compound & symmetry & method & net magnetization [μB per atom] \\
\hline
tetragonal barium cadmium bismuth fluoride (BaCdBiF) & P4/nmm, no. 129 & r2SCAN meta-GGA & 0.00 \\
orthorhombic lithium cobalt telluride (Li$_2$CoTe$_2$) & Pmma, no. 51 & r2SCAN meta-GGA & 0.00 \\